Simulation summary

compound  space group  system  measured  theory  remark  result
SrGaB2S5O  #1  -  -  HSE06  -  average volume per atom 19 Å3/atom
NaPuWO4(SeO4)  #82  -  -  r2SCAN  -  E_above_hull 72 meV/atom; cohesive energy Ec 5.26 eV/atom; ρ 6.90 g/cm³; ΔHf (incl. SOC) -2.102 eV/atom
CaZr4(PO4)6  R-3  -  -  r2SCAN  -  hydrostatic bulk modulus 92.4 GPa
C16H6AuCuF10N2  #1  -  -  r²SCAN+rVV10  -  N 2p orbital occupancy per atom 3.7; normalized first moment of the occupied N 2p projected density of states about the VBM -5.51 eV; H 1s orbital occupancy per atom 0.6; normalized first moment of the occupied H 1s projected density of states about the VBM -6.36 eV; F 2p orbital occupancy per atom 5.3; normalized first moment of the occupied F 2p projected density of states about the VBM -6.77 eV
Fe2GeO4  Fd-3m  -  optical gap 2.3 eV (spinel, single crystal, approximate, optical absorption edge)  r²SCANh  -  calculated energy gap 1.5 eV
HgZnS (Hg fraction 0.5625)/Zn0.8125Mg0.1875S0.5Se0.5 heterojunction on a (001) GaAs substrate  -  -  -  HSE06 + spin-orbit coupling  -  band offset CBM(Zn0.8125Mg0.1875S0.5Se0.5) − CBM(Hg0.5625Zn0.4375S) 1.304 eV; band offset VBM(Hg0.5625Zn0.4375S) − VBM(Zn0.8125Mg0.1875S0.5Se0.5) 0.115 eV; calculated band gap Eg of Hg0.5625Zn0.4375S 1.402 eV; calculated band gap Eg of Zn0.8125Mg0.1875S0.5Se0.5 2.820 eV
Ba3Sr3Sb2N2  #194  N-site vacancy (VN)  -  r²SCAN+rVV10 with HSE06 band edges  further charges may be stable  luminescence band width at 300 K for capture of a hole by the defect with charge +1 0.26 eV
K2CeAg2S4  #12  under uniaxial strain of -4.5% in the [001] direction  -  PBEsol  -  harmonic average of the effective mass of holes over crystal directions 1.000 m₀; total energy per atom referenced to zero strain 8.045 meV/atom; σ_uniaxial (tensile > 0) -2.301 GPa
HfTa2Fe3  #123  -  -  r2SCAN  -  G-modulus 74.0 GPa; Young's modulus 196 GPa; Poisson's ratio 0.33; ρ 13.2 g/cm³; hydrostatic bulk modulus 187 GPa; universal anisotropy factor AU 0.20
BaAu2Sn  #166  -  -  SevenNet-0 (machine-learned potential)  -  bulk elastic modulus 53 GPa
TlAl(SO4)2  P-3m1  -  -  r2SCAN  -  density-of-states mass of conduction electrons 0.78 m₀; effective density of states at the conduction band edge at 300 K 1.7e+19 cm⁻³; E_CB2 − E_CB1 1.46 eV; hole effective mass 3.1 m₀; hole density-of-states effective mass 9.9 m₀; effective density of states in the valence band at 300 K 7.9e+20 cm⁻³
ThAu  #63  -  -  r2SCAN  -  colour parameter L* 82; CIELAB a* -1; b* (CIELAB color) 6; C*ab 6
C10H10Br2Cl4CuN2  C2/c  -  -  r²SCAN+rVV10  -  hole eff. mass (3° from a) 15 m₀; b-axis hole mass mh,b 40 m₀
HgZnS2  #8  -  -  r2SCAN  -  refractive index for light polarized at θ = 75° from z and φ = 0° from x 2.640; refractive index for light polarized along the b axis 2.654; refractive index for light polarized at θ = 15° from z and φ = 180° from x 2.694
Hf2Ir3In2  #166  -  -  r2SCAN  -  mean Bader effective charge QB of Hf 1.80 e; mean Bader effective charge QB of Ir -1.55 e; mean Bader effective charge QB of In 0.53 e
P4mm PbTiO3(210) on I4/mmm Ba2PbO4(001)  -  -  -  r²SCAN+rVV10  -  work of interfacial separation 1.74 J m-2; shortest film–substrate distance 1.85 Å; interface dipole barrier 2.49 eV
BaYMnSe4  #2  -  -  r²SCAN+rVV10  -  E_above_hull 89 meV/atom; cohesive energy Ec 4.68 eV/atom; ρ 5.33 g/cm³
CaSnSb2  #140  -  -  r²SCAN+rVV10  -  absorption cross section per unit volume of a small sphere in water from 400 to 700 nm 8.2 μm²/μm³; absorption cross section per unit volume of a small sphere in water from 700 to 1350 nm 2.6 μm²/μm³
Ag2SnGeS4  Pmn21  Sb on Sn's site, in the growth that favours it most  -  r²SCAN with HSE06 band edges  -  formation energy (EF = Eg/2) 0.72 eV
ScGaAl2  P4/mmm  -  -  r2SCAN  -  G-modulus 73 GPa; Young's modulus 173 GPa
spinel Ni2GeO4  -  external pressure of 2.5 GPa  Ni2GeO4 (cubic, Fd-3m) at ambient pressure: ordered moment 2.2 μB (for Ni, 4.2 K)  PBEsol  -  largest atomic spin magnetic moment 1.537 Bohr magnetons; median of the optical transition energies 4.360 eV
CaLa2Ga6  #191  -  -  r2SCAN  -  absolute value of the nuclear quadrupole coupling constant of lanthanum 13.2 MHz; max. NQR freq. (La) 2.83 MHz; gallium electric field gradient (Vzz) -1.77 ×10²¹ V/m²; Ga-site field-gradient asymmetry parameter 0.35; absolute value of the nuclear quadrupole coupling constant of gallium 7.31 MHz; max. NQR freq. (Ga) 3.73 MHz
La6Ir2SeS3  #12  -  -  r²SCAN+rVV10  -  ħω_p (intraband, unscreened) 2.17 eV; lowest unscreened intraband plasma energy over electric-field directions 1.66 eV; lowest plasmon energy ħω_pl 11.75 eV; αs (opaque sample) 62 %; T_lum (film thickness 10 nm) 60 %; hyperbolic bandwidth 0.00 eV
VB3  #12  spin-orbit: if heavy  -  isotropic Eliashberg theory in r²SCAN  -  isotropic Eliashberg Tc 0.0 K
Cu2InAlSe4  #82  -  -  Boltzmann equation in r²SCAN+rVV10  -  relative coherence contribution to the lattice thermal conductivity at 300 K (BTE, r2SCAN) 2.00 %; κph anisotropy ratio (max/min, 300 K, r2SCAN-BTE) 1.01; lattice thermal conductivity along the least conductive direction at 300 K (BTE, r2SCAN) 5.45 W/m·K; average relative linewidth ⟨Γ/ω⟩ at 300 K from the r2SCAN phonon Boltzmann equation 2.10 %; average κL at 300 K (BTE, r2SCAN) 5.47 W/m·K
LuCr4Cm3O12  #6  -  -  r²SCAN+U  -  E_above_hull 6 meV/atom; ρ 9.67 g/cm³; net magnetic moment 0.00 μB per formula unit; ΔHf (incl. SOC) -3.080 eV/atom
IrO2(100)/Lu2WO6(001)  -  -  -  r²SCAN+rVV10  -  shortest film–substrate distance 1.97 Å
BaSrPt2Pb6  Amm2  -  -  TM  -  near-Fermi-level density of states (DOS, window half-width ≈ 0.2 eV) 0.429 states/eV per atom
CuCd2GaSe4  Pmn21  -  -  evGW@r²SCAN  -  calculated energy gap 1.0 eV
W2CrSe4Te2  #156  +1.5% (0001) biaxial strain, out-of-plane dimension fixed  -  evGW@r²SCAN  -  calculated direct gap Eg,dir 0.546 eV
Sr3La  #187  -  -  r2SCAN  -  ρλ product along the least favorable axis 344 ×10⁻¹⁶ Ω m²; spin polarization P of the electric current 96 %
C14H11NO  P21  -  -  r²SCAN+rVV10  -  elastic modulus c11 11.1 GPa; elastic modulus c12 7.0 GPa; elastic modulus c13 10.5 GPa; elastic modulus c22 41.9 GPa; elastic modulus c23 8.0 GPa; elastic modulus c33 19.6 GPa